{"compound": "MgAg3ZnAl", "space_group": "Cmcm", "method": "r2SCAN", "mean atomic volume [Å3/atom]": 16.6}
{"compound": "NiGa2Se4", "space_group": "I-4", "method": "PBEsol+SOC", "magnetic moment per atom [μB per atom]": 0.20}
{"compound": "In2MoO5", "space_group": "C2/c", "method": "HSE06", "theoretical bandgap energy [eV]": 1.75}
{"compound": "La2FeO5", "space_group": "Pnma", "method": "r2SCAN+U", "remark": "has imaginary modes; without LO-TO splitting", "top zone-centre optical mode [cm⁻¹]": 717}